First-principles data

r2SCAN run on Ti4MoC4 (I4/m, #87), Si in an interstitial position finished: Si–host binding energy for a single guest atom = -1.80 eV, volume occupied by a single inserted Si atom = 12.7 Å3, change in total magnetic moment of the cell on adding one Si atom = 0.00 μB